Ac3InO6 [Cmc21] by r2SCAN meta-GGA → ΔE_hull 30 meV per atom, cohesion energy 6.17 eV atom⁻¹, density ρ 8.17 g/cc, formation energy per atom including spin-orbit coupling -3.162 eV atom⁻¹
RbPdInCl6 [P312] by r²SCAN+rVV10 → ΔE_hull 49 meV per atom, cohesion energy 3.14 eV atom⁻¹, density ρ 3.24 g/cc